Computed values

compound, symmetry, theory, result, experiment
MnMgF5, #14, r2SCAN + spin-orbit coupling, magnetic anisotropy constant 0.94 MJ/m³; magnetic anisotropy energy 0.50 meV per magnetic atom, -
Ga2Ir4CrSc, #123, r2SCAN + spin-orbit coupling, magnetic anisotropy constant -2.57 MJ/m³; magnetic anisotropy energy -1.9 meV per magnetic atom, -
In2Pt9V, #123, r2SCAN + spin-orbit coupling, magnetic anisotropy constant 1.67 MJ/m³, -
FeCa2AsO6, #99, r2SCAN + spin-orbit coupling, magnetic anisotropy constant -0.28 MJ/m³; magnetic anisotropy energy -0.21 meV per magnetic atom, -
MnCa5Cl12, #12, r2SCAN + spin-orbit coupling, magnetic anisotropy constant 0.00 MJ/m³; magnetic anisotropy energy 0.00 meV per magnetic atom; spin magnetisation 0.12 T, -
MnPt12Zn3, P4/mmm, r2SCAN + spin-orbit coupling, magnetic anisotropy constant -0.43 MJ/m³; magnetic anisotropy energy -0.64 meV per magnetic atom; spin magnetisation 0.21 T, -
AuCo2V2, #127, r2SCAN + spin-orbit coupling, magnetic anisotropy constant 1.35 MJ/m³; magnetic anisotropy energy 0.27 meV per magnetic atom, -
GaHfCo2, #123, r2SCAN + spin-orbit coupling, magnetic anisotropy constant 2.19 MJ/m³; magnetic anisotropy energy 0.37 meV per magnetic atom; magnetic anisotropy field 25 T; magnetic hardness parameter 7.40; bound on the energy product 10 kJ/m³; spin magnetisation 0.22 T, "GaHfCo2 (L2_1, Fm-3m): saturation moment per atom 0.135 μB"
MoCaTlCl6, #163, r2SCAN + spin-orbit coupling, magnetic anisotropy constant -0.052 MJ/m³; magnetic anisotropy energy -0.086 meV per magnetic atom, -
Co5Hf4Sc, #123, r2SCAN + spin-orbit coupling, magnetic anisotropy constant 1.11 MJ/m³; magnetic anisotropy energy 0.22 meV per magnetic atom; magnetic anisotropy field 9.4 T; magnetic hardness parameter 3.98; bound on the energy product 18 kJ/m³; spin magnetisation 0.30 T, -
Mn4WV5, #123, r2SCAN + spin-orbit coupling, magnetic anisotropy constant -1.14 MJ/m³, -
Fe3Co4, R-3m, r2SCAN + spin-orbit coupling, magnetic anisotropy constant -0.28 MJ/m³; magnetic anisotropy energy -0.020 meV per magnetic atom; spin magnetisation 2.36 T, -
Ni3Mg, #166, r2SCAN + spin-orbit coupling, magnetic anisotropy constant 0.37 MJ/m³; magnetic anisotropy energy 0.039 meV per magnetic atom; magnetic anisotropy field 3.4 T; magnetic hardness parameter 2.47; bound on the energy product 15 kJ/m³; spin magnetisation 0.28 T, -
NiMn3Nb2, #194, r2SCAN + spin-orbit coupling, magnetic anisotropy constant 1.35 MJ/m³, -
strontium iron niobate, #123, r2SCAN + spin-orbit coupling, magnetic anisotropy constant -0.31 MJ/m³; magnetic anisotropy energy -0.24 meV per magnetic atom, -
CrCsP2S7, #5, r2SCAN + spin-orbit coupling, magnetic anisotropy constant 0.0042 MJ/m³; magnetic anisotropy energy 0.0075 meV per magnetic atom, -
Fe2Rb3Cl9, #164, r2SCAN + spin-orbit coupling, magnetic anisotropy constant 0.042 MJ/m³; magnetic anisotropy energy 0.047 meV per magnetic atom, -
BaMnB2O6, #148, r2SCAN + spin-orbit coupling, magnetic anisotropy constant -0.026 MJ/m³; magnetic anisotropy energy -0.019 meV per magnetic atom, -
Ag2OF2, #12, r2SCAN + spin-orbit coupling, magnetic anisotropy constant 0.11 MJ/m³; magnetic anisotropy energy 0.051 meV per magnetic atom, -
Sr3MnHf2O9, P-3m1, r2SCAN + spin-orbit coupling, magnetic anisotropy constant 0.0078 MJ/m³; magnetic anisotropy energy 0.0094 meV per magnetic atom, -
RhPtSrO6, #149, r2SCAN + spin-orbit coupling, magnetic anisotropy constant 8.74 MJ/m³; magnetic anisotropy energy 6.8 meV per magnetic atom, -
Mo2MnFe3, P63/mmc, r2SCAN + spin-orbit coupling, magnetic anisotropy constant -3.43 MJ/m³; spin magnetisation 0.51 T, -
Pd2MnZn2O8, #12, r2SCAN + spin-orbit coupling, magnetic anisotropy constant 0.053 MJ/m³; magnetic anisotropy energy 0.047 meV per magnetic atom, -
Ir2NiCr, #139, r2SCAN + spin-orbit coupling, magnetic anisotropy constant -1.95 MJ/m³; magnetic anisotropy energy -0.32 meV per magnetic atom; spin magnetisation 0.11 T, -